{"formula": "triclinic C17H9Cl2NO3Pb(11-1) surface", "sg": "P-1", "case": "terminated by H (out of C2HCl), with C, 2 H, 2 C, 2 C, OH, C2Cl (out of C2HCl) and Cl beneath", "xc": "r2SCAN+rVV10", "isotropic part of the surface stress tensor (positive for tension) [N/m]": 0.0}